First-principles data

Task: estimate the r2SCAN result for orthorhombic Sr₂In₃Ge [Pmm2].
Answer: computed band gap 0.00 eV

Q: What does HSE06 give for hexagonal Na₂Ag₂GeSn [P6̄m2]?
A: The computed band gap is 0.00 eV.

Q: What does r2SCAN give for tetragonal BaAu₄Al₈Ge [P4mm]?
A: The computed band gap is 0.00 eV.

Q: What does HSE06 give for a random alloy of Ba3Nb0.5As1.5O8 [R-3m]?
A: The computed band gap is 6.31 eV.

Task: estimate the HSE06 result for monoclinic PdAuZn₁₀ [C2/m].
Answer: computed band gap 0.00 eV

Q: What does HSE06 give for orthorhombic indium(II) selenide [Pmmn]?
A: The computed band gap is 0.00 eV.
In the lab, InSe (γ) shows a band gap of 1.25 eV (direct, bulk).

Task: estimate the HSEsol result for orthorhombic Zr₂Mo [Fmmm].
Answer: computed band gap 0.00 eV

Q: What does HSE06 give for hexagonal PrGdH₂Br₄ [P6̄m2] (remark: 4f levels left out)?
A: The computed band gap is 4.50 eV.

Q: What does HSE06 give for triclinic BGGS [P1]?
A: The computed band gap is 3.90 eV.
As measured, BaGa2GeS6 (trigonal, R3) has a band gap of 3.23 eV.

Q: What does r2SCAN give for monoclinic K₂Mg₂PoO₆ [C2/m]?
A: The computed band gap is 2.36 eV.

Q: What does HSE06 give for tetragonal CsBrCl [I4/mmm]?
A: The computed band gap is 3.30 eV.

Task: estimate the HSE06 result for MgZn2Cl6 [C2/c].
Answer: computed band gap 5.52 eV

Task: estimate the r2SCAN result for orthorhombic La₂TaON₃ [Immm].
Answer: computed band gap 0.67 eV

Task: estimate the r2SCAN result for rhombohedral Cs₃In(O₂)₃ [R32].
Answer: computed band gap 3.19 eV

Task: estimate the HISS result for Ni3AgSn2Sb [Cm] (-3% biaxial strain in the (100) plane).
Answer: computed band gap 0.00 eV

Q: What does r2SCAN+rVV10 give for cubic Ca₃GaO [Pm3̄m] (-0.8% isotropic strain within the (001) plane)?
A: The computed band gap is 0.00 eV.